First-principles data

Crystal	Space group	System	Theory	Remark	Electron effective mass m* [m_e]
LiZrRhSn	F-43m	-	LDA	-	3.13
C22H28I2N4Ni	P-1	-	r2SCAN+rVV10	-	47.00
Ga3Al2As2Sb3	I-4m2	-	TASK	-	0.10
ordered Cd$_{0.75}$Zn$_{0.25}$S	#215	-	SCAN	-	0.16
AlInZn$_{3}$Se$_{6}$	#146	-1.5% equibiaxial strain in (0001)	LDA	-	0.12
MgB$_{2}$C$_{2}$	#140	-	GGA-PBEsol	-	0.27
Li$_{3}$PSe$_{4}$ (lithium tetraselenophosphate)	#31	-2.4% (010) biaxial strain, out-of-plane dimension fixed	HISS	doubtful	0.69
alpha-cristobalite GeO2	P41212	+1.2% shear strain between [100] and [001]	HSE	-	0.45
YSc2N3	P-3m1	-	r²SCAN	-	0.24
K2CuC2O6	Fdd2	at 9 GPa	HISS	doubtful	6.91
V$_{2}$O$_{5}$ (divanadium pentoxide)	#63	-	r2SCAN+rVV10	-	3.60
MoO$_{5}$P	#85	-	HSE	-	2.10
HfAg$_{2}$As$_{2}$O$_{6}$	#12	-	r²SCAN	-	0.55
Cd5PbS3Se3	P3m1	-	r2SCAN+D3(BJ)	-	0.25
V$_{2}$Eu$_{2}$SrO$_{8}$	#166	-	r²SCAN	-	2.40
LaSF (lanthanum sulfofluoride)	#187	-	r²SCAN	-	0.47